First-principles data

trigonal WTiSi₂C₄ [#156], P3m1 site ordering, fraction of unlike pairs = 30% by r2SCAN meta-GGA → energy relative to the P3m1 ordering with 20% unlike pairs 40.86 meV/atom